Computed values

| compound | symmetry | functional | result |
|---|---|---|---|
| Pb5S2Se3 | #160 | PBEsol0+SOC | cell volume (hexagonal axes) 1056 Å³; number of formula units Z 3 |
| Pd3Co2O9 | #2 | DFT (r2SCAN) | cell volume 558.3 Å³; number of formula units Z 4 |
| Bi2SnGaZnSb | #44 | DFT (r2SCAN) | cell volume (Z = 2) 393.6 Å³ |
| Ga3Ba3N5 | #15 | DFT (r2SCAN) | cell volume (88 atoms) 1533 Å³ |
| GaAu2 | #139 | PBEsol+D3(BJ) | cell volume (6 atoms) 97.32 Å³ |
| HfGeO4 | #141 | MACE-MPA-0 (machine-learned potential) | cell volume 284.6 Å³; number of atoms in the cell 24 |
| SrGaP | P4/nmm | r2SCAN+rVV10 | cell volume 160.6 Å³; number of formula units Z 2 |
| MgSr2BaSi2O8 | #164 | DFT (r2SCAN) | cell volume 183.6 Å³; number of formula units Z 1; volume per atom 13.11 Å³ |
| Y2ZrP3 | I4/mmm | hybrid DFT (HSE06) | cell volume 251.2 Å³; number of atoms in the cell 12 |
| cubic BaF2 | #225 | PET-MAD-S 1.6 (machine-learned potential) | cell volume 237.2 Å³; number of formula units Z 4; volume per atom 19.77 Å³ |
| GaInAg2O4 | #164 | SevenNet-0 (machine-learned potential) | cell volume 111.8 Å³; number of formula units Z 1; volume per atom 13.97 Å³ |
| ThTl6I10 | #2 | r2SCAN+rVV10 | cell volume (Z = 1) 706.3 Å³; volume per atom 41.55 Å³ |
| AlRhRu | #63 | DFT (PBEsol) | cell volume (12 atoms) 164.4 Å³ |
| Sn2Pb4SeSTe4 | #8 | DFT (r2SCAN) | cell volume 775.1 Å³; number of formula units Z 2 |
| CdTe | #62 | DFT (r2SCAN) | cell volume 281.1 Å³; number of atoms in the cell 8; volume per atom 35.14 Å³ |
| Hf3O | R-3c | DFT (r2SCAN) | cell volume (hexagonal axes, Z = 6) 407.8 Å³; volume per atom 16.99 Å³ |
| In5PAs3Sb | Imm2 | HSE12s+SOC | cell volume 580.1 Å³; number of formula units Z 2 |
| CdPdCa | #62 | DFT (r2SCAN) | cell volume (Z = 4) 267.8 Å³ |
| matlockite-type BaFCl | - | r2SCAN+D4 | cell volume (Z = 2) 138.7 Å³ |
| MgNi5As | #123 | rMS-RPBEl | cell volume (Z = 1) 86.84 Å³; volume per atom 12.41 Å³ |
| C10H4F2O2Se | #62 | rVV10 | cell volume (76 atoms) 863.6 Å³ |
| HfZr4V2N7 | Cm | DFT (PBEsol) | cell volume 303.9 Å³; number of atoms in the cell 28 |
| ordered Mg0.75Zn0.25S0.75Te0.25 | #160 | r2SCAN+rVV10 | cell volume (hexagonal axes) 576.4 Å³; number of atoms in the cell 24; volume per atom 24.02 Å³ |
| AlInAg2O4 | #12 | DFT (r2SCAN) | cell volume 2053 Å³; number of formula units Z 20 |